DFT results

Task: estimate the the Bethe-Salpeter equation (on r²SCAN's bands) result for ZnCN2 [R-3m, no. 166].
Answer: total oscillator strength of the lowest bright exciton 1.76 per nm³, f_osc (first bright exciton, optimal polarization) 2.6 per nm³ and singlet–triplet energy gap ΔEST 33.9 meV